Calculated properties

At the r2SCAN meta-GGA level, orthorhombic YAgF4 (space group Cmmm) shows a unit cell volume of 206.3 Å³ and a number of atoms in the cell of 12. According to r2SCAN+rVV10, monoclinic MnIr2 (space group Cm) has a unit cell volume (Z = 4) of 166.7 Å³ and a volume per atom of 13.89 Å³. According to r2SCAN meta-GGA, orthorhombic LaRh2Si (space group Cmcm) has a unit cell volume of 301.4 Å³ and a number of formula units Z of 4. According to PET-OMAD-S (machine-learned potential), tetragonal Ga2Te5 (space group I4/m) has a unit cell volume of 420.0 Å³ and a number of formula units Z of 2. According to DFT (PBE), UTc2Sn (space group Fm-3m) has a unit cell volume of 294.2 Å³ and a number of atoms in the cell of 16. According to r2SCAN+U, monoclinic Ba2Bi2CuZnF14 (space group C2/c) has a unit cell volume of 1218 Å³ and a number of formula units Z of 4. At the r2SCAN meta-GGA level, trigonal ordered W0.5Mo0.5S3 (space group P3m1) shows a unit cell volume of 659.3 Å³ and a number of atoms in the cell of 24. According to DFT (PBEsol), Pb4C3Ge (space group Amm2) has a unit cell volume (16 atoms) of 342.5 Å³. According to DFT (PBE), cubic BaReO3 (space group Pm-3m) has a unit cell volume of 66.29 Å³ and a number of formula units Z of 1. At the MACE-MPA-0 (machine-learned potential) level, tetragonal Zr2AgAl (space group I4/mmm) shows a unit cell volume of 155.4 Å³ and a number of atoms in the cell of 8. At the HSE06 hybrid DFT level, NbAl2 (space group P6/mmm) shows a unit cell volume of 48.32 Å³ and a number of formula units Z of 1. At the SevenNet-l3i5 (machine-learned potential) level, monoclinic Mn3TeO8 (space group P2) shows a unit cell volume of 131.0 Å³, a number of formula units Z of 1 and a volume per atom of 10.92 Å³.